Simulation summary

| crystal | symmetry | method | result |
|---|---|---|---|
| rhombohedral Na4ScPu3S8 | R-3m | r2SCAN meta-GGA | electron density of states mass 16 m_e; effective density of conduction states at 300 K 1.6e+21 per cm³; distance to the next conduction band of its spin 0.00 eV; distance to the conduction bottom of the other spin 0.55 eV; hole density of states mass 17 m_e; effective density of valence states at 300 K 1.8e+21 per cm³ |
| AgZnF6 | R-3 | r2SCAN meta-GGA | electron density of states mass 6.4 m_e; effective density of conduction states at 300 K 4.1e+20 per cm³; distance to the next conduction band of its spin 0.11 eV; hole mass 3.4 m_e; hole density of states mass 5.6 m_e; effective density of valence states at 300 K 3.4e+20 per cm³ |
| GaTiF6 | P-1 | r²SCAN+U | electron density of states mass 5.8 m_e; effective density of conduction states at 300 K 3.5e+20 per cm³; distance to the next conduction band of its spin 0.05 eV; distance to the conduction bottom of the other spin 0.62 eV; hole mass 27 m_e; hole density of states mass 18 m_e |
| monoclinic C3H2F3N3S | P21/c | r²SCAN+rVV10 | electron density of states mass 15 m_e; effective density of conduction states at 300 K 1.4e+21 per cm³; distance to the next conduction band 0.00 eV; hole mass 8.6 m_e; hole density of states mass 13 m_e; effective density of valence states at 300 K 1.2e+21 per cm³ |
| tetragonal Ga2AlSb3 | I-4m2 | r²SCAN+rVV10 | electron density of states mass 0.11 m_e; effective density of conduction states at 300 K 9.7e+17 per cm³; distance to the next conduction band 0.23 eV; hole mass 0.31 m_e; hole density of states mass 0.98 m_e; effective density of valence states at 300 K 2.4e+19 per cm³ |
| tetragonal BaFeF6 | I4/mmm | r²SCAN+U | electron density of states mass 1.6 m_e; effective density of conduction states at 300 K 4.9e+19 per cm³; distance to the conduction bottom of the other spin 2.01 eV; hole mass 1.5 m_e; hole density of states mass 4.5 m_e; effective density of valence states at 300 K 2.4e+20 per cm³ |
| rhombohedral BiMg2RhO6 | R3 | r2SCAN meta-GGA | electron density of states mass 0.34 m_e; effective density of conduction states at 300 K 5.1e+18 per cm³; distance to the next conduction band 2.76 eV; hole mass 3.6 m_e; hole density of states mass 8.9 m_e; effective density of valence states at 300 K 6.7e+20 per cm³ |
| rhombohedral Hg2SnCl2 | R-3m | r²SCAN+rVV10 | electron density of states mass 0.35 m_e; effective density of conduction states at 300 K 5.3e+18 per cm³; distance to the next conduction band 1.83 eV; hole mass 0.83 m_e; hole density of states mass 1.4 m_e; effective density of valence states at 300 K 4.2e+19 per cm³ |
| orthorhombic ZnAu2(SO4)4 | Fdd2 | r2SCAN meta-GGA | electron density of states mass 19 m_e; effective density of conduction states at 300 K 2.1e+21 per cm³; distance to the next conduction band 0.00 eV; hole mass 14 m_e; hole density of states mass 8.5 m_e; effective density of valence states at 300 K 6.3e+20 per cm³ |
| tetragonal Mg2TiO4 | P4122 | r2SCAN meta-GGA | electron density of states mass 6.1 m_e; effective density of conduction states at 300 K 3.8e+20 per cm³; distance to the next conduction band 0.02 eV; hole mass 4.8 m_e; hole density of states mass 11 m_e; effective density of valence states at 300 K 8.9e+20 per cm³ |
| hexagonal AlSe | P63/mmc | r²SCAN+rVV10 | electron density of states mass 1.2 m_e; effective density of conduction states at 300 K 3.4e+19 per cm³; distance to the next conduction band 0.33 eV; hole mass 0.55 m_e; hole density of states mass 1.5 m_e; effective density of valence states at 300 K 4.6e+19 per cm³ |
| tetragonal Ca2BiH | P4/nmm | r2SCAN meta-GGA | electron density of states mass 0.81 m_e; effective density of conduction states at 300 K 1.8e+19 per cm³; distance to the next conduction band 0.00 eV; hole mass 0.38 m_e; hole density of states mass 0.59 m_e; effective density of valence states at 300 K 1.1e+19 per cm³ |
| hexagonal Zn2Ni3O8 | P63mc | r²SCAN+U | electron density of states mass 2.3 m_e; effective density of conduction states at 300 K 9e+19 per cm³; distance to the next conduction band 0.12 eV; hole mass 4.7 m_e; hole density of states mass 7.5 m_e; effective density of valence states at 300 K 5.1e+20 per cm³ |
| orthorhombic Gd2(CN2)NCl | Cmmm | r2SCAN meta-GGA | electron density of states mass 0.96 m_e; effective density of conduction states at 300 K 2.4e+19 per cm³; distance to the next conduction band of its spin 0.42 eV; hole mass 1.5 m_e; hole density of states mass 1.9 m_e; effective density of valence states at 300 K 6.3e+19 per cm³ |
| monoclinic TiSn9O20 | C2/m | r2SCAN meta-GGA | electron density of states mass 0.27 m_e; effective density of conduction states at 300 K 3.5e+18 per cm³; distance to the next conduction band 0.61 eV; hole mass 1.6 m_e; hole density of states mass 1.6 m_e; effective density of valence states at 300 K 4.9e+19 per cm³ |
| monoclinic CdSiO3 | C2/c | r2SCAN meta-GGA | electron density of states mass 0.39 m_e; effective density of conduction states at 300 K 6.1e+18 per cm³; distance to the next conduction band 2.50 eV; hole mass 3.8 m_e; hole density of states mass 8.7 m_e; effective density of valence states at 300 K 6.5e+20 per cm³ |
| Ba2LaWO6 | P21/c | r²SCAN+U | electron density of states mass 0.73 m_e; effective density of conduction states at 300 K 1.6e+19 per cm³; distance to the next conduction band of its spin 0.03 eV; distance to the conduction bottom of the other spin 0.38 eV; hole mass 4.3 m_e; hole density of states mass 5.9 m_e |
| monoclinic Sr2VWO6 | C2/m | r²SCAN+U | electron density of states mass 3.7 m_e; effective density of conduction states at 300 K 1.8e+20 per cm³; distance to the next conduction band of its spin 0.55 eV; hole mass 1.6 m_e; hole density of states mass 6.1 m_e; effective density of valence states at 300 K 3.7e+20 per cm³ |
| trigonal ZrVBr6 | P-31m | r²SCAN+U+rVV10 | electron density of states mass 4.4 m_e; effective density of conduction states at 300 K 2.3e+20 per cm³; distance to the next conduction band of its spin 0.33 eV; hole mass 27 m_e; hole density of states mass 18 m_e; effective density of valence states at 300 K 2e+21 per cm³ |
| KHClF | Ima2 | r2SCAN meta-GGA | electron density of states mass 0.50 m_e; effective density of conduction states at 300 K 8.8e+18 per cm³; distance to the next conduction band 2.20 eV; hole mass 3.8 m_e; hole density of states mass 8.1 m_e; effective density of valence states at 300 K 5.8e+20 per cm³ |
| orthorhombic Sc2Te3 | Immm | r²SCAN+rVV10 | electron density of states mass 0.56 m_e; effective density of conduction states at 300 K 1e+19 per cm³; distance to the next conduction band 0.65 eV; hole mass 0.22 m_e; hole density of states mass 0.24 m_e; effective density of valence states at 300 K 3e+18 per cm³ |
| C15H12F2N4O | P-1 | r²SCAN+rVV10 | electron density of states mass 4.6 m_e; effective density of conduction states at 300 K 2.5e+20 per cm³; distance to the next conduction band 0.00 eV; hole mass 3.9 m_e; hole density of states mass 7.5 m_e; effective density of valence states at 300 K 5.2e+20 per cm³ |
| rhombohedral LiAg2InCl6 | R3 | r2SCAN meta-GGA | electron density of states mass 0.45 m_e; effective density of conduction states at 300 K 7.7e+18 per cm³; distance to the next conduction band 1.64 eV; hole mass 5.0 m_e; hole density of states mass 6.9 m_e; effective density of valence states at 300 K 4.5e+20 per cm³ |
| rhombohedral Mn2InPaO6 | R3 | r²SCAN+U | electron density of states mass 32 m_e; effective density of conduction states at 300 K 4.6e+21 per cm³; distance to the next conduction band of its spin 0.24 eV; distance to the conduction bottom of the other spin 0.01 eV; hole mass 4.9 m_e; hole density of states mass 6.0 m_e |